When free carriers (electrons) in Na2BaMg(PO4)2 in P-3, trigonal is calculated with HSE06+SOC, the thermopower S with 1e+18 carriers/cm³ at 600 K is -484 uV/K, the thermopower S with 1e+19 carriers/cm³ at 600 K is -288 uV/K and the thermopower S with 1e+20 carriers/cm³ at 600 K is -116 uV/K.
When p-type transport in GeSbS in Pnna, orthorhombic is calculated with HSE06+SOC, the thermopower S with 1e+18 carriers/cm³ at 600 K is 724 uV/K, the thermopower S with 1e+19 carriers/cm³ at 600 K is 526 uV/K, the thermopower S with 1e+20 carriers/cm³ at 600 K is 330 uV/K and the thermopower S with 1e+21 carriers/cm³ at 600 K is 148 uV/K.
When p-type transport in barium zinc pyrophosphate in P-1, triclinic is calculated with r²SCAN+SOC (remark: The holes are so heavy that they may hop rather than move in bands, which the calculation assumes), the thermopower S with 1e+18 carriers/cm³ at 600 K is 779 uV/K, the thermopower S with 1e+19 carriers/cm³ at 600 K is 581 uV/K, the thermopower S with 1e+20 carriers/cm³ at 600 K is 382 uV/K and the thermopower S with 1e+21 carriers/cm³ at 600 K is 186 uV/K.
When holes in CaAs3 in P-1 is calculated with r²SCAN+SOC (remark: The undoped crystal's own electrons and holes change the coefficient by 10 μV/K or more up to 10¹⁹ per cm³ at 300 K, up to 10²⁰ at 600 K and up to 10²⁰ at 900 K, and the second set's often at heavier doping and lower temperature too. Those values, of which some even have their sign reversed, hang on the overlap, and on giving electrons and holes the same relaxation time. r2SCAN can close a real gap), the thermopower S with 1e+18 carriers/cm³ at 600 K is 1 uV/K, the thermopower S with 1e+19 carriers/cm³ at 600 K is 21 uV/K, the thermopower S with 1e+20 carriers/cm³ at 600 K is 128 uV/K and the thermopower S with 1e+21 carriers/cm³ at 600 K is 61 uV/K.
When p-type transport in YAuO3 in Pbcm, orthorhombic is calculated with r²SCAN+SOC, the thermopower S with 1e+18 carriers/cm³ at 600 K is 781 uV/K, the thermopower S with 1e+19 carriers/cm³ at 600 K is 583 uV/K, the thermopower S with 1e+20 carriers/cm³ at 600 K is 384 uV/K and the thermopower S with 1e+21 carriers/cm³ at 600 K is 188 uV/K.
When electrons in ZrP2O6F2 in P-3m1 is calculated with HSE06+SOC, the thermopower S with 1e+18 carriers/cm³ at 600 K is -649 uV/K, the thermopower S with 1e+19 carriers/cm³ at 600 K is -451 uV/K, the thermopower S with 1e+20 carriers/cm³ at 600 K is -256 uV/K and the thermopower S with 1e+21 carriers/cm³ at 600 K is -83 uV/K.
We ran HSE06+SOC on p-type transport in K2AgAs in Cmcm, orthorhombic and found that its thermopower S with 1e+18 carriers/cm³ at 600 K is 754 uV/K, its thermopower S with 1e+19 carriers/cm³ at 600 K is 556 uV/K, its thermopower S with 1e+20 carriers/cm³ at 600 K is 360 uV/K and its thermopower S with 1e+21 carriers/cm³ at 600 K is 177 uV/K.
We ran r²SCAN+SOC on holes in MgZn7O8 in P3m1 and found that its thermopower S with 1e+18 carriers/cm³ at 600 K is 750 uV/K, its thermopower S with 1e+19 carriers/cm³ at 600 K is 551 uV/K, its thermopower S with 1e+20 carriers/cm³ at 600 K is 355 uV/K and its thermopower S with 1e+21 carriers/cm³ at 600 K is 176 uV/K.
We ran HSE06+SOC on electrons in Ba2ZnGe2OS6 in P-421m and found that its thermopower S with 1e+18 carriers/cm³ at 600 K is -429 uV/K, its thermopower S with 1e+19 carriers/cm³ at 600 K is -237 uV/K and its thermopower S with 1e+20 carriers/cm³ at 600 K is -91 uV/K.
We ran HSE06+SOC on electrons in BaAg2GeTe3S in P1 and found that its thermopower S with 1e+18 carriers/cm³ at 600 K is -462 uV/K, its thermopower S with 1e+19 carriers/cm³ at 600 K is -269 uV/K and its thermopower S with 1e+20 carriers/cm³ at 600 K is -106 uV/K.
We ran HSE06+SOC on electrons in Al4Sb3As in P-43m and found that its thermopower S with 1e+18 carriers/cm³ at 600 K is -405 uV/K, its thermopower S with 1e+19 carriers/cm³ at 600 K is -227 uV/K and its thermopower S with 1e+20 carriers/cm³ at 600 K is -132 uV/K.
We ran r²SCAN+SOC on p-type transport in Sr3B2S6 in C2/c, monoclinic and found that its thermopower S with 1e+18 carriers/cm³ at 600 K is 700 uV/K, its thermopower S with 1e+19 carriers/cm³ at 600 K is 502 uV/K, its thermopower S with 1e+20 carriers/cm³ at 600 K is 304 uV/K and its thermopower S with 1e+21 carriers/cm³ at 600 K is 113 uV/K.
When holes in Sr5Si3 in I4/mcm is calculated with HSE06+SOC, the thermopower S with 1e+18 carriers/cm³ at 600 K is 24 uV/K, the thermopower S with 1e+19 carriers/cm³ at 600 K is 26 uV/K, the thermopower S with 1e+20 carriers/cm³ at 600 K is 41 uV/K and the thermopower S with 1e+21 carriers/cm³ at 600 K is 43 uV/K.
When p-type transport in Ag2HgSnTeSe3 in Cm, monoclinic is calculated with r²SCAN+SOC (remark: The undoped crystal's own electrons and holes change the coefficient by 10 μV/K or more up to 10¹⁹ per cm³ at 300 K, up to 10²⁰ at 600 K and up to 10²⁰ at 900 K, and the second set's often at heavier doping and lower temperature too. Those values, of which some even have their sign reversed, hang on the gap, and on giving electrons and holes the same relaxation time. r2SCAN can close a real gap. HSE06 gives these bands a gap of 0.23 eV), the thermopower S with 1e+18 carriers/cm³ at 600 K is -29 uV/K, the thermopower S with 1e+19 carriers/cm³ at 600 K is 40 uV/K, the thermopower S with 1e+20 carriers/cm³ at 600 K is 182 uV/K and the thermopower S with 1e+21 carriers/cm³ at 600 K is 96 uV/K.
We ran HSE06+SOC on holes in CdBeS2 in I-42d and found that its thermopower S with 1e+18 carriers/cm³ at 600 K is 678 uV/K, its thermopower S with 1e+19 carriers/cm³ at 600 K is 481 uV/K, its thermopower S with 1e+20 carriers/cm³ at 600 K is 293 uV/K and its thermopower S with 1e+21 carriers/cm³ at 600 K is 137 uV/K.
When free carriers (electrons) in strontium scandate in Cmcm, orthorhombic is calculated with HSE06+SOC, the thermopower S with 1e+18 carriers/cm³ at 600 K is -554 uV/K, the thermopower S with 1e+19 carriers/cm³ at 600 K is -357 uV/K, the thermopower S with 1e+20 carriers/cm³ at 600 K is -172 uV/K and the thermopower S with 1e+21 carriers/cm³ at 600 K is -52 uV/K.